| formula | symmetry | theory | result |
|---|---|---|---|
| Pb4CdS3Te2 | C2/m, monoclinic | r2SCAN | volume of the conventional unit cell 564.9 Å³; number of atoms in the cell 20 |
| Ni3Cu2Ga | P-3m1, trigonal | PBEsol | volume of the conventional unit cell (6 atoms) 66.53 Å³ |
| Bi2SnSb2Se4 | P-3m1, trigonal | optB86b-vdW | volume of the conventional unit cell (Z = 1) 261.5 Å³; volume per atom 29.06 Å³ |
| MnB4 | Pnnm, orthorhombic | PBEsol | volume of the conventional unit cell 71.05 Å³; number of atoms in the cell 10; volume per atom 7.105 Å³ |
| (HClO)2(Cl2) | P21/c | PBE+D3 | volume of the conventional unit cell 323.5 Å³; number of formula units Z 2 |
| ThBi2 | P4/nmm, tetragonal | r2SCAN+rVV10 | volume of the conventional unit cell (6 atoms) 191.0 Å³; volume per atom 31.84 Å³ |
| Be2AlB6 | Immm, orthorhombic | r2SCAN+rVV10 | volume of the conventional unit cell (36 atoms) 286.9 Å³ |
| TlHfF5 | Cmcm, orthorhombic | r2SCAN | volume of the conventional unit cell (Z = 4) 383.3 Å³; volume per atom 13.69 Å³ |
| Mn6Ge2P | P-62m | r2SCAN | volume of the conventional unit cell (Z = 1) 120.1 Å³; volume per atom 13.34 Å³ |
| PbGe | P63mc, hexagonal | r2SCAN | volume of the conventional unit cell 127.4 Å³; number of formula units Z 2; volume per atom 31.84 Å³ |
| MgHgZn3S3Te2 | Cm | PBEsol | volume of the conventional unit cell 485.4 Å³; number of atoms in the cell 20; volume per atom 24.27 Å³ |
| ErTl3 | Pm-3m, cubic | r2SCAN | volume of the conventional unit cell (4 atoms) 104.1 Å³; volume per atom 26.03 Å³ |
| Hg3Ga2Br8 | P-1, triclinic | r2SCAN+rVV10 | volume of the conventional unit cell (13 atoms) 397.4 Å³ |
| RhAu3 | Pm-3m, cubic | r2SCAN | volume of the conventional unit cell (Z = 1) 66.33 Å³; volume per atom 16.58 Å³ |
| ReSTe | R3m, rhombohedral | PBE+D3(BJ) | volume of the conventional unit cell (hexagonal axes) 180.7 Å³; number of formula units Z 3 |
| SrZnO2 | R-3m, rhombohedral | HSE06 | volume of the conventional unit cell (hexagonal axes) 228.6 Å³; number of atoms in the cell 12 |
| HfSiC2 | Pmc21, orthorhombic | r2SCAN | volume of the conventional unit cell (Z = 2) 101.3 Å³ |
| TaVRhPt | Pmmm, orthorhombic | r2SCAN | volume of the conventional unit cell (4 atoms) 59.76 Å³; volume per atom 14.94 Å³ |
| diamond (C) | - | BLYP | volume of the conventional unit cell (8 atoms) 48.04 Å³ |
| ferroelectric LiNbO3 | R3c, rhombohedral | MACE-MPA-0 (machine-learned potential) | volume of the conventional unit cell (hexagonal axes, Z = 6) 335.5 Å³ |
| Ba2SnGeSe5 | Cmc21, orthorhombic | r2SCAN+rVV10 | volume of the conventional unit cell (36 atoms) 1066 Å³ |
| Sc8In2AlGa | Imm2, orthorhombic | PBEsol | volume of the conventional unit cell 510.9 Å³; number of formula units Z 2; volume per atom 21.29 Å³ |
| HfMnIrSn | F-43m | MACE-MPA-0 (machine-learned potential) | volume of the conventional unit cell (Z = 4) 268.8 Å³; volume per atom 16.80 Å³ |
| ScF3 | P-3m1, trigonal | PET-MAD-S 1.6 (machine-learned potential) | volume of the conventional unit cell 47.90 Å³; number of formula units Z 1 |